{"formula": "BeSi2Sb2", "sg": "Cmc21", "xc": "r²SCAN+rVV10", "net moment [μB/formula unit]": 0.00}
{"formula": "TaCrC2", "sg": "R-3m", "xc": "PBEsol", "remark": "another spin order may be lower", "net moment [μB/formula unit]": 1.61}
{"formula": "ungemachite (K3Na8Fe(NO3)2(SO4)6·6H2O)", "xc": "r²SCAN+U+rVV10", "remark": "the magnetic order is undecided", "net moment [μB/formula unit]": 5.00}
{"formula": "Nb2Ta8Ti", "sg": "C2/m", "xc": "r2SCAN", "net moment [μB/formula unit]": 0.00}
{"formula": "Cd5OS4", "sg": "I-4", "xc": "HSE06", "net moment [μB/formula unit]": 0.00}
{"formula": "PuFeK2O6", "sg": "Fm-3m", "xc": "r²SCAN+U", "net moment [μB/formula unit]": 6.0}
{"formula": "RhAlO2", "sg": "R-3m", "xc": "r2SCAN", "remark": "the magnetic order is undecided", "net moment [μB/formula unit]": 0.38}
{"formula": "HgK6S4", "sg": "P63mc", "xc": "r²SCAN+rVV10", "net moment [μB/formula unit]": 0.00}